Simulation summary

According to PBEsol, AgAlMo₂O₈ in P2/c, no. 13 has a cell volume of 268.7 Å³ and a number of formula units Z of 2. According to r2SCAN+D4, AlSiSe in R-3m has a cell volume (hexagonal axes) of 421.4 Å³, a number of formula units Z of 6 and a volume per atom of 23.41 Å³. According to PBEsol, CuW₃ in Fm3̄m, no. 225 has a cell volume (16 atoms) of 236.5 Å³ and a volume per atom of 14.78 Å³. At the r2SCAN level, Ru₂AlGeSi in P4/mmm, no. 123 shows a cell volume of 144.0 Å³ and a number of atoms in the cell of 10.